crystal, symmetry, system, theory, median free path (heat carriers) [nm], median speed (heat carriers) [km/s], median lifetime (heat carriers) [ps]
gold monosulfide, C2/m, evaluated at temperature T = 600 K, r2SCAN+rVV10, 20, 2.1, 9.5
Bi₂STe₂, R3m, evaluated at temperature T = 300 K, r2SCAN+rVV10, 19, 1.3, 14